Within r2SCAN+rVV10, Ca5PbTe6 (C2/m) is found to have a volume of the conventional unit cell of 779.0 Å³ and a number of atoms in the cell of 24.

Cd2Zn3Se5 (R3m) was studied in DFT-r2SCAN, where its conventional cell volume (hexagonal axes) equals 752.6 Å³ and its number of formula units Z equals 3.

LaGa (Pm-3m) was studied in DFT-PBEsol, where its cell volume (2 atoms) equals 51.09 Å³.

Within DFT-r2SCAN, Na2PdH4 (I4/mmm) is found to have a unit-cell volume (Z = 2) of 181.3 Å³ and a volume per atom of 12.95 Å³.